Calculated properties

[GGA-PBE] Cs2IBr in Fm-3m: unit cell volume (16 atoms) = 762.6 Å³, volume per atom = 47.66 Å³